Formula  Symmetry  Method  Spin moment of Fe [μB]
orthorhombic YFeO3  Pnma  r2SCAN+D4  3.80